Simulation summary

Formula & Space group & Functional & Absorption cross section per particle volume (C_abs/V) for a small sphere immersed in water, 400 to 700 nm [μm²/μm³] & Absorption cross section per particle volume (C_abs/V) for a small sphere immersed in water, 700 to 1350 nm [μm²/μm³] \\
\hline
Ni2SiSr & P63/mmc, no. 194 & r²SCAN & 27 & 6.4 \\
Au4BiPd4 & I4/mmm, no. 139 & r²SCAN & 18 & 4.2 \\
EuNi2Si2 & I4/mmm & r²SCAN & 25 & 6.7 \\
Au2Ga3Sc3 & Cmcm, no. 63 & r²SCAN & 18 & 6.0 \\
AlSc2Zn2 & P4/mbm, no. 127 & r²SCAN & 22 & 5.4 \\
Al4BaRu & Pmma, no. 51 & r²SCAN & 15 & 8.5 \\
NiPd3Sn2 & Ibam, no. 72 & r²SCAN & 19 & 3.9 \\
Ga2Sn3Sr2 & Cmcm, no. 63 & r²SCAN & 16 & 5.5 \\
In2MgPd3 & P-3m1, no. 164 & r²SCAN & 35 & 1.5 \\
ordered Y3In0.5Al0.5 & P4/mmm, no. 123 & r²SCAN & 26 & 4.1 \\
BaCu2Sb2 & I4/mmm & r²SCAN & 14 & 7.9 \\
Au3In & P63/mmc, no. 194 & r²SCAN & 22 & 2.1 \\